{"formula": "Y6Zn5Si", "sg": "Cmmm", "xc": "DFT (r2SCAN)", "colour CIELAB (L*)": 78, "colour CIELAB (a*)": 1, "colour CIELAB (b*)": 1, "colour CIELAB (C*)": 1}